First-principles data

PET-OMAD-S (machine-learned potential) run on chalcopyrite CdGeAs₂ (I-42d) finished: cell volume V = 400.3 Å³, number of atoms in the cell = 16
SevenNet-0 (machine-learned potential) run on hexagonal Mo₃Rh₂Ni (P-6m2) finished: cell volume V (6 atoms) = 87.01 Å³, volume per atom = 14.50 Å³